When Rb5Pu3O12 [P-62m] is calculated with HSE06, the theoretical bandgap is 0.00 eV.
We ran HSE03 on tetragonal ZrTiAg₂Si₄ [P4mm, no. 99] and found that its theoretical bandgap is 0.00 eV.
We ran GW (G0W0 from HSE06) on tetragonal Ba₃In₂O₅Se [P4/mmm, no. 123] and found that its theoretical bandgap is 2.32 eV.
When La3Pt4Cu2 [C2/m] is calculated with r2SCAN, the theoretical bandgap is 0.00 eV.
We ran HSE06 on C20H14F4O4 [P-1] and found that its theoretical bandgap is 3.01 eV.
When Cs3Mn3V4O16 [P-1] is calculated with HSE06, the theoretical bandgap is 2.45 eV.
We ran HSE06 on rhombohedral Rb₄Pr₃NpS₈ [R-3m, no. 166] (remark: 4f levels left out) and found that its theoretical bandgap is 1.84 eV.
We ran revM11 on monoclinic Rb₂CaZn₂S₄ [C2/m, no. 12] and found that its theoretical bandgap is 8.36 eV.
We ran HSE06 on tetragonal LaGdCu₂O₂S₂ [P4mm, no. 99] and found that its theoretical bandgap is 2.75 eV.
We ran r2SCAN+rVV10 on La6GeAs2Se3 [C2/m] and found that its theoretical bandgap is 0.00 eV.
We ran r2SCAN+U on monoclinic V₂O₃F [C2, no. 5] and found that its theoretical bandgap is 0.63 eV.
We ran HISS on tetragonal CdPt₅Pd₂ [I4/mmm, no. 139] ([001]–[100] shear strain: +3.6%) and found that its theoretical bandgap is 0.00 eV.
We ran HSE06 on rhombohedral InGa₆P₃As₄ [R3m, no. 160] ((0001) in-plane biaxial strain of +3%, no out-of-plane cell relaxation) and found that its theoretical bandgap is 1.10 eV.
We ran HSE06+D3 on monoclinic Sb₄Te₃Se₃ [Cm, no. 8] and found that its theoretical bandgap is 0.18 eV. As measured, Sb2Se1.5Te1.5 (alloy) has an optical gap of 0.09 eV (optical properties).
When rhombohedral CsPaTe₂ [R-3m, no. 166] is calculated with HSE06, the theoretical bandgap is 0.00 eV.
We ran HSE06 on Ba2TiNbO6 [Fm-3m] and found that its theoretical bandgap is 0.00 eV.